DFT results

PBEsol run on PtPd4MnP (P4/mmm, no. 123) finished: resistivity ρ_a at room temperature = 8.7 uOhm cm, c-axis resistivity at room temperature = 8.0 uOhm cm
r2SCAN run on Ga4CuPdY2 (Amm2, no. 38) finished: resistivity ρ_a at room temperature = 42 uOhm cm, ρ (I ∥ b) at room temperature = 26 uOhm cm, c-axis resistivity at room temperature = 26 uOhm cm
r2SCAN run on AuSrSi3 (I4mm, no. 107) finished: resistivity ρ_a at room temperature = 17 uOhm cm, c-axis resistivity at room temperature = 78 uOhm cm